{"formula": "CaGeN2", "sg": "Pca21", "xc": "Meep, on r2SCAN with the gap of HSE06", "extinction ratio of the wire-grid polariser at a wavelength of 193 nm [dB]": 36.8, "WGP transmission T (λ = 193 nm) [%]": 22}
{"formula": "MgCuAs", "sg": "F-43m", "xc": "Meep, on r2SCAN", "extinction ratio of the wire-grid polariser at a wavelength of 193 nm [dB]": 19.0, "WGP transmission T (λ = 193 nm) [%]": 33}